DFT results

Ba₈IrO₂ [C2/m] by r2SCAN meta-GGA → shear modulus G 5 GPa, Young modulus 13 GPa
MgNiGe [I4/mmm] by r2SCAN meta-GGA → shortest Ni–Ge distance 2.43 Å, shortest Mg–Ni distance 2.70 Å
Sr2AcBiO6 [P21/c] by r2SCAN+SOC → magnitude of the valence-band spin splitting 0.00 meV, valence-band spin-splitting coefficient α 0.00 eV Å, spin-splitting energy ΔE (CB) 0.00 meV, conduction-band spin-splitting coefficient α 0.00 eV Å
Ti8In [I4/mmm] by r2SCAN meta-GGA → logarithmic derivative of the magnetic moment with respect to volume 13.5, bulk modulus (K) 103 GPa
Ba₃Cu₂Al₉ [Immm] by r2SCAN meta-GGA → ⟨q_Bader⟩(Ba) 1.09 e, ⟨q_Bader⟩(Cu) -1.59 e, ⟨q_Bader⟩(Al) -0.01 e
TaCo9Al2 [P4/mmm] by r2SCAN meta-GGA → unscreened free-carrier plasma energy ħω_p 4.12 eV, minimum principal-axis bare plasma energy ħω_p,min 2.37 eV, first (lowest) plasmon energy 17.01 eV, quasi-static Q_LSPR (−ε1/ε2) at 633 nm 0.03, solar absorptance αs (opaque) 41 %, visible light transmittance of a 10 nm film 22 %
SnSi₂O₆ [C2/c], holes in the valence band by HSE06+SOC → Seebeck coefficient α for a doping density of 1e+18/cm³ at 900 K 833 μV K⁻¹, Seebeck coefficient α for a doping density of 1e+19/cm³ at 900 K 634 μV K⁻¹, Seebeck coefficient α for a doping density of 1e+20/cm³ at 900 K 436 μV K⁻¹, Seebeck coefficient α for a doping density of 1e+21/cm³ at 900 K 237 μV K⁻¹
iridium(III) fluoride [R3̄c], Irᵢ by HSE06 hybrid DFT → donor level (+/0) above Ev 0.56 eV, donor level (+/0) below Ec 2.67 eV
L12 VPd₃ by AM05 → formation energy from the elements -0.24 eV atom⁻¹
Ag₂GeTe₂S [Cmc2₁], Ni(Ge), optimal growth conditions for forming the defect by r2SCAN+rVV10 with HSE06 band edges (remark: further charges may be stable) → formation energy (charge 0, Fermi level at VBM) 1.35 eV, formation energy (charge -1, Fermi level at VBM) 1.41 eV, formation energy (charge -2, Fermi level at VBM) 1.90 eV, formation energy (charge -3, Fermi level at VBM) 2.67 eV, formation energy (charge -4, Fermi level at VBM) 3.67 eV
Mn₂VS₄ [P1̄] by r2SCAN meta-GGA (remark: metallic, and in good metals electrons carry most of the heat) → B/G 1.64, vl 5.55 km/s, S-wave velocity VS 3.22 km/s, Debye-averaged speed of sound 3.57 km/s, T_Debye 410 K, lower limit of lattice thermal conductivity 0.99 W/m·K
Mg₄Rh₅Ir [P4/mmm] by r2SCAN meta-GGA → resistivity × MFP, worst axis 106 ×10⁻¹⁶ Ω m²
ferrous sulphite [R3̄] by HSE06 hybrid DFT → calculated band gap 4.06 eV
TiAu₂ [I4/mmm], +2.4% [100] uniaxial strain, lateral dimensions fixed by r2SCAN meta-GGA → near-Fermi-level density of states (DOS, window half-width ≈ 0.2 eV) 0.474 states/eV per atom, Fermi-surface average of vF 3.231 10⁵ m/s, spin polarization P close to the Fermi level 42.31 %, highest spin magnetic moment among all atomic sites 0.495 μ_B, ΔE vs. the undeformed cell 5.246 meV atom⁻¹, stress along the uniaxial loading direction (positive for tension) 3.930 GPa
CrNi₆In [P4/mmm] by r2SCAN meta-GGA → spectral width of the hyperbolic regime 0.00 eV, interband ε2 averaged over 800–2500 nm 61
La₃Pt₂Ge₄ [C2/m] by r2SCAN meta-GGA (remark: metallic, and in good metals electrons carry most of the heat) → B/G 2.03, vl 4.18 km/s, S-wave velocity VS 2.28 km/s, Debye-averaged speed of sound 2.54 km/s, T_Debye 265 K, lower limit of lattice thermal conductivity 0.60 W/m·K
La₄Ni₃Ru [Pmm2] by r2SCAN meta-GGA → average Bader volume per La atom 23.7 Å³, average Bader volume per Ni atom 21.0 Å³, average Bader volume per Ru atom 24.5 Å³
Ca₂OsN₄ [P2₁] by r2SCAN meta-GGA → formation energy from the elements -0.62 eV atom⁻¹
WC-type molybdenum phosphide (0001)/cubic SnF₃(111) interface, fit 3 by r2SCAN+rVV10 (remark: this method failed a lab check: work of separation) → ideal work of separation (W_sep) 1.74 J m⁻²
CuIn₂AsSe₂ [I4̄m2], +1.5% (001) biaxial strain by r2SCAN meta-GGA → ΔE vs. the undeformed cell 2.408 meV atom⁻¹, average in-plane stress (tensile positive) 0.987 GPa
RbCuThS₃ [Cmcm] by r2SCAN+rVV10 → electron mass parallel to the a-axis 0.68 m₀, effective mass of electrons along the crystallographic b axis 1.3 m₀, electron m* (∥ c) 1.8 m₀
In2Al2PAs3 [P3m1], +2.4% biaxial strain in the (10-10) plane by DFT (PBEsol) (remark: without LO-TO splitting) → highest phonon wavenumber at q = 0 (without LO–TO splitting) 398 1/cm
double perovskite Ba₂SmSbO₆, n-type carriers by r2SCAN+SOC → peak relaxation-time-normalized power factor at 300 K 9.4 ×10¹⁰ W/(m K² s), peak relaxation-time-normalized power factor at 600 K 33 ×10¹⁰ W/(m K² s), peak relaxation-time-normalized power factor at 900 K 61 ×10¹⁰ W/(m K² s)
ScS [P-6m2] by HSE06 hybrid DFT → near-Fermi-level density of states (DOS, window half-width ≈ 0.2 eV) 1.116 states/eV per atom, Fermi-surface average of vF 2.773 10⁵ m/s